With DFT (PBEsol), we obtain for cubic MgCdGe (F-43m) a unit cell volume (Z = 4) of 260.6 Å³ and a volume per atom of 21.72 Å³.
Calculations on PtCoO2 (R-3m) with r²SCAN+SOC yield a unit cell volume (hexagonal axes, 12 atoms) of 122.8 Å³ and a volume per atom of 10.23 Å³.
Calculations on rhombohedral Li2SiTeO6 (R3) with PET-OMat-S (machine-learned potential) yield a unit cell volume (hexagonal axes) of 307.4 Å³ and a number of atoms in the cell of 30.
With SevenNet-0 (machine-learned potential), we obtain for orthorhombic Sc2NbSbO8 (Cmmm) a unit cell volume (Z = 2) of 296.1 Å³.
Calculations on hexagonal tin (Sn) (P6_3/mmc) with DFT-LDA yield a unit cell volume of 273.5 Å³, a number of atoms in the cell of 8 and a volume per atom of 34.19 Å³.
With r²SCAN+D4, we obtain for monoclinic NbIBr3 (Cc) a unit cell volume (Z = 8) of 1240 Å³.
Calculations on rhombohedral ordered In0.75Ga0.25Sb0.25P0.75 (R3m) with MACE-MPA-0 (machine-learned potential) yield a unit cell volume (hexagonal axes, 24 atoms) of 655.6 Å³ and a volume per atom of 27.32 Å³.
Calculations on tetragonal CsNa2SbS4 (I-42m) with DFT (PBEsol) yield a unit cell volume (16 atoms) of 468.3 Å³.
Calculations on orthorhombic CaGa4Se7 (Pmn2_1) with r²SCAN+rVV10 yield a unit cell volume of 636.7 Å³ and a number of formula units Z of 2.
Calculations on monoclinic CaPdAu11 (C2/m) with r2SCAN meta-GGA yield a unit cell volume (26 atoms) of 492.4 Å³.
With PET-OMat-S (machine-learned potential), we obtain for orthorhombic ordered Ga0.8Al0.2Bi (Imm2) a unit cell volume (20 atoms) of 676.9 Å³.
With r²SCANh, we obtain for rhombohedral Ba20AgW6ReO42 (R-3) a unit cell volume (hexagonal axes) of 3404 Å³ and a number of atoms in the cell of 210.